{"formula": "VOF2", "sg": "P31", "xc": "r2SCAN+U", "cell volume per atom [Å³/atom]": 12}
{"formula": "NaCu3F6", "sg": "Cmmm, orthorhombic", "xc": "r2SCAN+U", "width of the energy range where the principal components of Re ε differ in sign [eV]": 0.22, "interband ε2 averaged over 800–2500 nm": 0.24}